First-principles data

HfMnB (space group No. 189) / GGA-PBEsol / conventional cell volume (Z = 3) 107.6 Å³
TiGe (space group No. 194) / r²SCAN / conventional cell volume (4 atoms) 85.60 Å³
TiW3 (space group R-3m) / GGA-PBEsol / conventional cell volume (hexagonal axes) 186.9 Å³ / number of atoms in the cell 12
CsNaSeF₆ (space group No. 149) / GGA-PBEsol / conventional cell volume (Z = 1) 182.0 Å³ / volume per atom 20.23 Å³
Cd₂Al (space group No. 71) / GGA-PBEsol / conventional cell volume (Z = 2) 119.4 Å³
HfMoTiN₃ (space group No. 164) / r²SCAN / conventional cell volume (12 atoms) 124.9 Å³
HfTiV₂Ga₂ (space group No. 38) / r²SCAN / conventional cell volume 378.0 Å³ / number of formula units Z 4
NbSi₄C₅ (space group No. 44) / GGA-PBEsol / conventional cell volume (Z = 2) 220.4 Å³
high-pressure clinoenstatite (magnesium metasilicate) (space group No. 15) / SevenNet-l3i5 (machine-learned potential) / conventional cell volume 419.3 Å³ / number of atoms in the cell 40
KPt6B4 (space group P-3m1) / r²SCAN / conventional cell volume (11 atoms) 172.5 Å³ / volume per atom 15.68 Å³
In₃SbS₃ (space group No. 8) / GGA-PBEsol / conventional cell volume (Z = 2) 427.2 Å³ / volume per atom 30.51 Å³
gallium orthotantalate (space group No. 88) / GGA-PBEsol / conventional cell volume 238.3 Å³ / number of atoms in the cell 24
Cu₂Hg₂N (space group No. 123) / LDA (remark: doubtful: it relaxed to a cell whose proportions differ from the given one's by over 8%) / conventional cell volume 77.33 Å³ / number of atoms in the cell 5 / volume per atom 15.47 Å³
Zr₃TiO₈ (space group No. 21) / MACE-MPA-0 (machine-learned potential) / conventional cell volume 340.6 Å³ / number of formula units Z 2 / volume per atom 14.19 Å³
InAlP2 (space group I-42d) / GGA-PBEsol / conventional cell volume 363.2 Å³ / number of formula units Z 4
monoclinic LaTaO4 (space group P21/c) / HSE / conventional cell volume (24 atoms) 327.1 Å³ / volume per atom 13.63 Å³